Calculated properties

Compound; Symmetry; System; Method; Remark; Result; measured
CoIr; Cm, no. 8; -; DFT (r2SCAN); -; "energy above the convex hull 28 meV/atom; atomization energy per atom 5.90 eV/atom; DOS(E_F) 0.89 per eV per atom; bare electronic specific heat coefficient γ 4.18 mJ/(mol K²); mass density 16.35 g/cm³; energy of formation including the spin-orbit interaction 0.021 eV/atom"; -
ThRhGa; P-62m, no. 189; -; DFT (r2SCAN); -; "phonon entropy at 50 K 17.7 J/(mol K); phonon entropy at 100 K 50.7 J/(mol K); phonon entropy at 200 K 96.3 J/(mol K); phonon entropy at 298 K 125.1 J/(mol K); phonon entropy at 600 K 176.4 J/(mol K); phonon entropy at 1000 K 214.5 J/(mol K)"; -
FeTi2O5 (iron dititanate); Cmcm, no. 63; -; a learned potential, harmonic, on a structure that the potential relaxed and DFT didn't; -; "MLIP ratio of the top to the bottom of the first phonon gap (1 if gapless) 1; vibrational zero-point energy calculated with a machine learning force field 70.6 meV/atom; S_vib (298 K, MLIP) 139.2 J/(mol K)"; -
ordered KHg0.5Zn1.5F6; C2/m, no. 12; -; DFT (r2SCAN); -; "energy above the convex hull 47 meV/atom; atomization energy per atom 3.21 eV/atom; DOS(E_F) 0.24 per eV per atom; bare electronic specific heat coefficient γ 5.13 mJ/(mol K²); mass density 4.18 g/cm³; energy of formation including the spin-orbit interaction -2.264 eV/atom"; -
ε-Ti2N; P42/mnm; -1.5% uniaxial strain along [001]; PBEsol+DMFT; -; electronic heat capacity coefficient 4.395 mJ/(mol K²); -
Pt (platinum); R-3m, no. 166; -; DFT (r2SCAN); -; "energy above the convex hull 44 meV/atom; atomization energy per atom 5.64 eV/atom; DOS(E_F) 1.67 per eV per atom; bare electronic specific heat coefficient γ 3.94 mJ/(mol K²); mass density 21.09 g/cm³; energy of formation including the spin-orbit interaction 0.040 eV/atom"; "Pt (Fm-3m): cohesive energy 565.7 kJ/mol (enthalpy of atomisation), Sommerfeld coefficient 6.724 mJ/(mol K²); Pt (fcc, Fm-3m): density 21.44 g/cm³ (298 K)"
Sc3AsTe3; P2_1/m, no. 11; -; r2SCAN+rVV10; -; "energy above the convex hull 48 meV/atom; atomization energy per atom 4.76 eV/atom; DOS(E_F) 0.11 per eV per atom; bare electronic specific heat coefficient γ 1.82 mJ/(mol K²); mass density 5.28 g/cm³; energy of formation including the spin-orbit interaction -1.438 eV/atom"; -
Ca3Ag4In7; C2/m, no. 12; -; DFT (r2SCAN); -; "energy above the convex hull 36 meV/atom; atomization energy per atom 2.83 eV/atom; DOS(E_F) 0.38 per eV per atom; bare electronic specific heat coefficient γ 12.3 mJ/(mol K²); mass density 6.69 g/cm³"; -
Ba3MgPt2O9; P-3m1, no. 164; -; DFT (r2SCAN); -; "C_V at 50 K 68 J/(mol K); C_V at 100 K 164 J/(mol K); C_V at 200 K 267 J/(mol K); C_V at 298 K 312 J/(mol K); C_V at 600 K 356 J/(mol K); C_V at 1000 K 368 J/(mol K)"; -
FePd3Pt2; Cmmm; -; DFT (r2SCAN); -; "energy above the convex hull 0.0 meV/atom; atomization energy per atom 4.91 eV/atom; DOS(E_F) 0.71 per eV per atom; bare electronic specific heat coefficient γ 9.96 mJ/(mol K²); mass density 14.45 g/cm³; energy of formation including the spin-orbit interaction -0.180 eV/atom"; -
Pd2PtAu6; C2/m, no. 12; -; DFT (r2SCAN); -; "energy above the convex hull 61 meV/atom; atomization energy per atom 3.85 eV/atom; DOS(E_F) 0.32 per eV per atom; bare electronic specific heat coefficient γ 6.84 mJ/(mol K²); mass density 17.45 g/cm³; energy of formation including the spin-orbit interaction -0.028 eV/atom"; -
NiBi2; C2/m, no. 12; +0.8% [001] uniaxial strain; PBEsol+DMFT; -; electronic heat capacity coefficient 3.765 mJ/(mol K²); -
SrZn2Ti2O7; Imm2, no. 44; -; DFT (r2SCAN); -; "phonon entropy at 50 K 17 J/(mol K); phonon entropy at 100 K 62 J/(mol K); phonon entropy at 200 K 161 J/(mol K); phonon entropy at 298 K 245 J/(mol K); phonon entropy at 600 K 426 J/(mol K); phonon entropy at 1000 K 572 J/(mol K)"; -
ordered FeAl1.5Ga0.5; Fd-3m, no. 227; -; PBEsol+DMFT; doubtful: the k-mesh, or the interpolation on it, may be too coarse; electronic heat capacity coefficient 9.351 mJ/(mol K²); -
La5Si5I3; C2/m, no. 12; -; r2SCAN+rVV10; -; "energy above the convex hull 0.0 meV/atom; atomization energy per atom 4.98 eV/atom; DOS(E_F) 0.34 per eV per atom; bare electronic specific heat coefficient γ 10.4 mJ/(mol K²); mass density 5.32 g/cm³; energy of formation including the spin-orbit interaction -1.159 eV/atom"; -
amorphous 41.7In2O3-25Ga2O3-33.3GeO2 (mol%); -; -; r2SCAN+rVV10; a learned potential made the glass; "vibrational entropy at 300 K 2.48 k_B per atom; zero-point vibrational energy (ZPVE) 67.6 meV/atom"; -